crystalline HfWC2 on a-ZrO2, with 7 O/nm² at the interface | DFT (r2SCAN) (remark: a learned potential made the glass; this method failed its lab check) | effective work function 3.821 eV